Task: estimate the HSE06 result for Sc3Ga [I4/mmm, #139].
Answer: lowest Γ-point phonon frequency excluding acoustic modes (imaginary reported as negative) 100.4 1/cm

Task: estimate the PBEsol result for TiZn [P4/nmm] (on the lattice of TiAg).
Answer: lowest Γ-point phonon frequency excluding acoustic modes (imaginary reported as negative) 94.48 1/cm

Task: estimate the PBEsol result for Mg2ScPd2 [C2/m, #12].
Answer: lowest Γ-point phonon frequency excluding acoustic modes (imaginary reported as negative) 84.59 1/cm

Task: estimate the PBEsol result for ZrRuNiSi2 [I-4m2, #119].
Answer: lowest Γ-point phonon frequency excluding acoustic modes (imaginary reported as negative) 144.7 1/cm, 300 K lattice-scattering resistivity in the basal plane 24.38 μΩ·cm, phonon contribution to the c-axis resistivity at room temperature 13.18 μΩ·cm, electron-phonon coupling constant λ 0.335 and mean free path of electrons at room temperature 7.030 nm

Q: What does PBEsol give for ordered Cd0.5Hg0.5Te [R3m, #160]?
A: The lowest Γ-point phonon frequency excluding acoustic modes (imaginary reported as negative) is 19.31 1/cm.

Task: estimate the HSE06 result for B2Al4P5As [P3m1] (+0.75% biaxial strain in the (0001) plane).
Answer: lowest Γ-point phonon frequency excluding acoustic modes (imaginary reported as negative) 62.71 1/cm

Q: What does PBEsol give for yttrium vanadate (YVO4) [I41/amd, #141] (sheared by +3% between the [001] and [100] axes)?
A: The lowest Γ-point phonon frequency excluding acoustic modes (imaginary reported as negative) is 88.33 1/cm.

Task: estimate the PBEsol result for TiSi5C6 [R3].
Answer: lowest Γ-point phonon frequency excluding acoustic modes (imaginary reported as negative) 201.6 1/cm, mean high-frequency relative permittivity 9.171, orientationally averaged refractive index in the long-wavelength limit 3.028 and refractive index difference n_e − n_o 0.091

Task: estimate the PET-OMat-S (machine-learned potential) result for ordered In0.25Ga0.75P0.5Sb0.5 [P3m1, #156] (cell parameters taken from InAl3P2Sb2).
Answer: lowest Γ-point phonon frequency excluding acoustic modes (imaginary reported as negative) 35.02 1/cm

Task: estimate the r2SCAN result for CsIrO2 [P-3m1, #164].
Answer: lowest Γ-point phonon frequency excluding acoustic modes (imaginary reported as negative) 37.20 1/cm, mean high-frequency relative permittivity 6.348, orientationally averaged refractive index in the long-wavelength limit 2.520 and refractive index difference n_e − n_o -0.283

Task: estimate the r2SCAN result for Hf2Nb5 [R-3m].
Answer: lowest Γ-point phonon frequency excluding acoustic modes (imaginary reported as negative) 22.77 1/cm

Q: What does PET-MAD-S 1.6 (machine-learned potential) give for Sc2Ti2Ir3 [R-3m, #166]?
A: The lowest Γ-point phonon frequency excluding acoustic modes (imaginary reported as negative) is 97.05 1/cm.